According to vdW-DF3-opt2, Ca2AuBi in Immm has a unit cell volume (8 atoms) of 212.2 Å³. According to HSE06 hybrid DFT, KNdTe4 in P4/nbm has a conventional cell volume of 427.8 Å³, a number of formula units Z of 2 and a volume per atom of 35.65 Å³. At the GGA-PBE level, Cu4SSe in Amm2 shows a conventional cell volume of 213.1 Å³ and a number of atoms in the cell of 12. According to r2SCAN meta-GGA, SnV2O4 in P1 has a conventional cell volume (28 atoms) of 411.0 Å³. According to EAM (force field), CuNi7 in Fm-3m has a volume of the unit cell (32 atoms) of 352.3 Å³. According to GGA-PBEsol, Cd2HgSeTe2 in P3m1 has a cell volume of 193.8 Å³ and a number of formula units Z of 1. At the r2SCAN+rVV10 level, Li3Zr4Pt4In3Sn in R3m shows a volume of the conventional unit cell (hexagonal axes, Z = 3) of 807.8 Å³ and a volume per atom of 17.95 Å³. At the r2SCAN meta-GGA level, K2Hf2O5 in C2/m shows a volume of the unit cell (Z = 2) of 322.9 Å³ and a volume per atom of 17.94 Å³. At the DFT-LDA level, K2As2SnS6 in P-3 shows a cell volume of 265.8 Å³ and a number of formula units Z of 1. At the optB88-vdW level, Tl2As2HfS6 in P-3 shows a unit cell volume (11 atoms) of 289.9 Å³ and a volume per atom of 26.35 Å³. At the GGA-PBEsol level, Na3In in Fm-3m shows a volume of the conventional unit cell of 458.4 Å³ and a number of atoms in the cell of 16. At the PBE+D3 level, Ga2AsSb in P3m1 shows a cell volume of 106.3 Å³ and a number of formula units Z of 1. At the DFT-LDA level, AgInSn2 in P-6m2 shows a unit cell volume (Z = 2) of 197.6 Å³. According to r2SCAN+rVV10, AgCu2AsO4 in I-42m has a unit cell volume (16 atoms) of 193.6 Å³. At the r2SCAN+U level, Li2FeMoO4 in I-4m2 shows a volume of the unit cell (16 atoms) of 150.2 Å³ and a volume per atom of 9.390 Å³. At the BEEF-vdW level, Al3BP3As in Pmm2 shows a unit cell volume of 305.3 Å³ and a number of atoms in the cell of 16. According to r2SCAN meta-GGA, GaB4As3PSb in P1 has a cell volume of 156.4 Å³, a number of atoms in the cell of 10 and a volume per atom of 15.64 Å³. At the SevenNet-0 (machine-learned potential) level, CsSb4F13 in I-4 shows a unit-cell volume of 666.2 Å³ and a number of formula units Z of 2. According to HSE06 hybrid DFT, InGaAl3As5 in Imm2 has a unit-cell volume of 479.2 Å³, a number of formula units Z of 2 and a volume per atom of 23.96 Å³. According to PBE+SOC, GeSi2O6 in C2 has a unit cell volume of 245.3 Å³, a number of formula units Z of 2 and a volume per atom of 13.63 Å³. According to HSE06+D3, RbBiZnTe3 in Cmcm has a volume of the conventional unit cell (Z = 4) of 775.9 Å³. At the SevenNet-0 (machine-learned potential) level, PbSi3O8 in C2 shows a unit cell volume (24 atoms) of 388.2 Å³ and a volume per atom of 16.18 Å³. At the GGA-PBEsol level, YNiC2 in Amm2 shows a unit cell volume (8 atoms) of 94.52 Å³ and a volume per atom of 11.81 Å³. According to r2SCAN+rVV10, TiMn3RuP4 in Cmcm has a unit cell volume of 485.6 Å³, a number of atoms in the cell of 36 and a volume per atom of 13.49 Å³.